First-principles data

| compound | symmetry | case | functional | remark | result |
|---|---|---|---|---|---|
| Y2ZrZn | P4/mmm | - | DFT (r2SCAN) | - | heat of formation -0.12 eV/atom |
| RbTiCl3 | No. 12 | - | hybrid DFT (HSE06) | - | calculated minimum direct band gap 2.39 eV |
| In2Te | - | (110) slab, ~12 Å thick, outermost In replaced by Au | DFT (r2SCAN) | - | calculated electronic band gap 0.00 eV |
| Li5MnH8 | No. 65 | - | DFT (r2SCAN) | - | Mn 3d PDOS per atom integrated over occupied states 5.8; occupied Mn 3d band center relative to the valence band maximum -2.55 eV; H 1s PDOS per atom integrated over occupied states 1.4; occupied H 1s band center relative to the valence band maximum -3.73 eV |
| Ag12Sb4S13 | I-43m | - | DFT (r2SCAN) | - | EFG V_zz (Sb) -24.9 ×10²¹ V/m²; η of the EFG at Sb 0.00; magnitude of C_Q(Sb) 327 MHz; highest pure quadrupole resonance frequency of antimony 98.2 MHz |
| SrAu2GaSn | No. 119 | - | DFT (r2SCAN) | - | volume-normalized absorption cross section of a small nanosphere in water (400–700 nm) 26 μm²/μm³; volume-normalized absorption cross section of a small nanosphere in water (700–1350 nm) 4.2 μm²/μm³ |
| terlinguaite (Hg2OCl) | - | holes | r2SCAN + spin-orbit coupling | - | S at carrier concentration 1e+18 cm⁻³ and T = 600 K 714 uV/K; S at carrier concentration 1e+19 cm⁻³ and T = 600 K 516 uV/K; S at carrier concentration 1e+20 cm⁻³ and T = 600 K 319 uV/K; S at carrier concentration 1e+21 cm⁻³ and T = 600 K 134 uV/K |
| Sn2STeSe2 | No. 8 | - | PET-MAD-S 1.6+D3(BJ) (machine-learned potential) | doubtful: it relaxed to a cell whose proportions differ from the given one's by over 8% | lowest zone-center optical phonon frequency (negative if imaginary) 50.86 cm^-1 |
| ZrAl2Si | I4/mmm | - | DFT (r2SCAN) | - | electronic density of states at the Fermi level N(E_F) 0.41 per eV per atom |
| Ba6Ge2O | No. 14 | - | DFT (r2SCAN) | - | mean atomic volume 37.9 Å^3/atom |
| aluminum nitride (10-10) contacted by TiRh3 | - | - | DFT (r2SCAN) | - | interfacial energy 2.06 J/m^2 |
| TiNb5Mo6 | No. 71 | - | DFT (r2SCAN) | - | unscreened free-electron (Drude) plasma energy 7.12 eV; smallest principal Drude plasma energy ħω_p 6.70 eV; ħω of the lowest plasmon 11.03 eV; plasmonic FOM (−Re ε/Im ε) at 633 nm 0.16; absorptance averaged over the solar spectrum in the opaque limit 31 %; visible light transmission (VLT) through a 10 nm film 20 % |